First-principles data

At the r2SCAN level, Np₂Pt₂In (P4/mbm, no. 127) shows a distance to the convex hull of 7 meV atom⁻¹, a cohesion energy of 5.47 eV/atom, a DOS(EF) of 0.69 per eV per atom, an unrenormalised electronic heat capacity coefficient of 8.10 mJ/(mol K²), a theoretical density of 14.16 g cm⁻³ and a formation enthalpy with spin-orbit coupling of -0.911 eV/atom.
According to r2SCAN, Sc₂Ti₃Ge₄ (P2₁/c, no. 14) has a distance to the convex hull of 0.0 meV atom⁻¹, a cohesion energy of 5.04 eV/atom, a DOS(EF) of 0.64 per eV per atom, an unrenormalised electronic heat capacity coefficient of 13.50 mJ/(mol K²) and a theoretical density of 5.59 g cm⁻³.
At the r2SCAN level, BaNi3Ge2 (C2/m) shows a distance to the convex hull of 61 meV atom⁻¹, a cohesion energy of 4.33 eV/atom, a DOS(EF) of 0.61 per eV per atom, an unrenormalised electronic heat capacity coefficient of 8.64 mJ/(mol K²) and a theoretical density of 6.98 g cm⁻³.
According to r²SCAN+rVV10, germanium monoarsenide (GeAs) (R3m, no. 160) has a distance to the convex hull of 20 meV atom⁻¹, a cohesion energy of 3.60 eV/atom, a DOS(EF) of 0.02 per eV per atom, an unrenormalised electronic heat capacity coefficient of 0.10 mJ/(mol K²) and a theoretical density of 5.08 g cm⁻³. When GeAs (tetragonal high-pressure phase (distorted NaCl), quenched, I4mm) is measured, the density is 6.1 g/cm³ (X-ray density).